First-principles data

r2SCAN + SOC run on β-RhBi2 (remark: The undoped crystal's own electrons and holes change the coefficient by 10 μV/K or more up to 10²¹ per cm³ at 300 K, up to 10²¹ at 600 K and up to 10²¹ at 900 K, and the second set's often at heavier doping and lower temperature too. Those values hang on the overlap, and on giving electrons and holes the same relaxation time. HSE06 gives these bands no gap) finished: undoped Seebeck coefficient (third, 300 K) = 20 μV/K, undoped Seebeck coefficient (third, 600 K) = 15 μV/K, undoped Seebeck coefficient (third, 900 K) = 1 μV/K
r²SCAN run on monoclinic TiTa6Mo2 [C2/m, No. 12] finished: unscreened plasma energy of free electrons = 5.28 eV, least unscreened plasma energy over polarisations = 3.99 eV, lowest plasmon = 14.48 eV, plasmonic quality −ε1/ε2 at 633 nm = 0.12, sunlight absorbed by an opaque piece = 36 %, daylight through a 10 nm film = 25 %
r2SCAN+U shifted to the HSE06 gap run on orthorhombic CsVO(PO4) [P2_12_12_1, No. 19] finished: refractive index at 589 nm (along a) = 1.71, refractive index at 589 nm (along b) = 1.64, refractive index at 589 nm (along c) = 1.66
r2SCAN+rVV10 run on triclinic Gd6NiCl10 [P-1, No. 2] finished: Curie Weiss temperature = -190 K
r2SCAN+rVV10 run on tetragonal NaGaSe2 [I4/mcm, No. 140] finished: density = 4.61 g/cm³, cohesive energy = 3.39 eV/atom
HSE run on trigonal YInN2 [P3m1, No. 156] finished: theoretical least direct gap = 1.92 eV, theoretical band gap with spin-orbit coupling = 1.90 eV
r2SCAN+SOC run on tetragonal Ir4Mg3Si [I4/mmm, No. 139], on the lattice of Ir4Zn3Si finished: density of states within about 0.2 eV of the Fermi level = 0.318 states/eV per atom
r²SCAN run on orthorhombic MgPdAl2 [Cmcm, No. 63] finished: permittivity at 633 nm (ε1) = -7.2, permittivity at 633 nm (ε2) = 11
HSE run on alpha-copper(II) orthovanadate [P-1, No. 2] finished: sizes of the largest moments within atomic spheres (Cu) = 0.76 μB
r²SCAN run on In8Ga2Sn [C2/m] finished: states at the Fermi level per eV per atom of its element (In 5s) = 0.12, states at the Fermi level per eV per atom of its element (In 5p) = 0.30, states at the Fermi level per eV per atom of its element (Ga 4s) = 0.10, states at the Fermi level per eV per atom of its element (Ga 4p) = 0.31, states at the Fermi level per eV per atom of its element (Sn 5s) = 0.082, states at the Fermi level per eV per atom of its element (Sn 5p) = 0.44
GGA-PBEsol run on trigonal GaBNSb [P3m1, No. 156] finished: lowest optical phonon at the zone centre (negative if imaginary) = 65.58 cm⁻¹, resistivity from phonons at 300 K (in the basal plane) = 33.62 μΩ cm, resistivity from phonons at 300 K (along c) = 80.90 μΩ cm, electron-phonon coupling constant λ = 0.321, electrons' mean free path at 300 K = 10.03 nm
HSE06 + SOC run on AgCuIn2Te4 [I-4], electrons finished: highest power factor over relaxation time (with a coefficient of at least 100 microvolt per K, 300 K) = 1.0 ×10¹⁰ W/(m K² s), highest power factor over relaxation time (with a coefficient of at least 100 microvolt per K, 600 K) = 2.9 ×10¹⁰ W/(m K² s)
r²SCAN run on tetragonal LaPt2P2 [P4/nmm, No. 129] finished: interband ε2 (3 eV) = 13, interband ε2 (5 eV) = 9.0
optB88-vdW run on scheelite-type barium molybdate finished: formation energy = -2.82 eV per atom; vs lab value: formation enthalpy -370 kcal/mol (298 K)
HSE run on orthorhombic LiMgInO3 [Imm2, No. 44] finished: theoretical smallest direct gap = 4.558 eV
r2SCAN with HSE06 band edges run on 15R-zinc sulfide, V_S, site 3a at 0 0 0.58 finished: unpaired electrons (charge +2) = 0.00, unpaired electrons (charge 0) = 0.00, unpaired electrons (charge -1) = 1, unpaired electrons (charge -2) = 0.00
r²SCAN run on tetragonal Ti2Pd9In [P4/mmm, No. 123] finished: unscreened plasma energy of free electrons = 2.72 eV, least unscreened plasma energy over polarisations = 2.36 eV, lowest plasmon = 8.96 eV, plasmonic quality −ε1/ε2 at 633 nm = 0.11, sunlight absorbed by an opaque piece = 37 %, daylight through a 10 nm film = 12 %
PBE0 run on monoclinic ZrO2 [P21/c], Al on Zr's site next to interstitial H finished: binding energy (positive if they attract) (Al_Zr(0) + H_i(+1) → Al_Zr–H_i(+1)) = 0.39 eV, binding energy (positive if they attract) (Al_Zr(-1) + H_i(+1) → Al_Zr–H_i(0)) = 0.78 eV, binding energy (positive if they attract) (Al_Zr(-1) + H_i(-1) → Al_Zr–H_i(-2)) = 0.09 eV
HSE run on tetragonal ScTiZr6Cu4 [I4mm, No. 107], -2.4% biaxial strain in the (001) plane finished: density of states within about 0.4 eV of the Fermi level = 0.456 states/eV per atom, energy relative to the unstrained cell = 10.52 meV/atom, mean in-plane stress, positive in tension = -3.730 GPa
r²SCAN run on tetragonal Ca3CdON2 [P4/mmm, No. 123] finished: volume = 16.1 Å³ per atom
GW (G0W0@r2SCAN) run on tetragonal AgMg2GaTe4 [I-42m, No. 121] finished: theoretical band gap = 2.57 eV
HSE06 + SOC run on Cu2InAlSeS3 [P1], holes finished: highest power factor over relaxation time (300 K) = 18 ×10¹⁰ W/(m K² s), highest power factor over relaxation time (600 K) = 48 ×10¹⁰ W/(m K² s), highest power factor over relaxation time (900 K) = 68 ×10¹⁰ W/(m K² s)
r2SCAN+rVV10 run on rhombohedral La8Sn3Te4S [R-3m, No. 166] finished: reflectance (450 nm) = 32 %, reflectance (550 nm) = 36 %, reflectance (633 nm) = 35 %, reflectance (650 nm) = 35 %
r²SCAN run on Zr3Bi/a-SiO2 (remark: a learned potential made the glass) finished: effective work function = 4.086 eV, work function of the parted electrode = 3.841 eV, unrelaxed work of separation = 1.023 J/m²